{"compound": "Cu2CdGeTe3S", "space_group": "Cm", "system": "F on Te's site, site 2a at 0.63 0 0.19, in the growth that favours it most", "method": "r2SCAN+rVV10 with HSE06 band edges", "formation energy for EF in the middle of the band gap [eV]": 1.51}
{"compound": "half-Heusler TiPtGe", "space_group": "F-43m", "system": "Al on Ge's site, in the growth that favours it most", "method": "r2SCAN with HSE06 band edges", "formation energy for EF in the middle of the band gap [eV]": -0.23}
{"compound": "BaIn2O4", "space_group": "P21/m", "system": "H_i, at the defect's most favorable μ limit", "method": "r2SCAN with HSE06 band edges", "formation energy for EF in the middle of the band gap [eV]": -0.03}
{"compound": "InGa3As4", "space_group": "P-43m", "system": "interstitial Ga, in the growth that favours it most", "method": "r2SCAN+rVV10 with HSE06 band edges", "remark": "further charges may be stable", "formation energy for EF in the middle of the band gap [eV]": 2.53}
{"compound": "Zn3Mo2O9", "space_group": "P21/m", "system": "N_O, site 2e, (x, y, z) = (0.34, 0.25, 0.74), μ limit with the lowest defect E_form", "method": "r2SCAN with HSE06 band edges", "formation energy for EF in the middle of the band gap [eV]": 2.90}
{"compound": "CaAl2O4", "space_group": "P21/m", "system": "interstitial Ca, in the growth that favours it most", "method": "r2SCAN with HSE06 band edges", "remark": "further charges may be stable", "formation energy for EF in the middle of the band gap [eV]": 2.13}
{"compound": "Ga2TeS2", "space_group": "Cc", "system": "Co_Ga, lattice site 4a (0 0.07 0), growth environment most favourable for its incorporation", "method": "r2SCAN+rVV10 with HSE06 band edges", "formation energy for EF in the middle of the band gap [eV]": 0.68}
{"compound": "ZnAl10O16", "space_group": "R3m", "system": "Li_Zn, at the defect's most favorable μ limit", "method": "r2SCAN with HSE06 band edges", "remark": "further charges may be stable", "formation energy for EF in the middle of the band gap [eV]": 0.01}